PdGa5Al3O14 in Cm by r2SCAN meta-GGA → unit cell volume (Z = 2) 478.4 Å³
Al5Si18C20PN4 in P1, No. 1 by HSEsol → unit cell volume (Z = 1) 490.6 Å³